Gd8Sc8W7TeO48 in P1; DFT-r2SCAN; volume of the unit cell 892.8 Å³; number of formula units Z 1
TaW in No. 35; PET-MAD-S 1.6 (machine-learned potential); volume of the unit cell (Z = 6) 202.8 Å³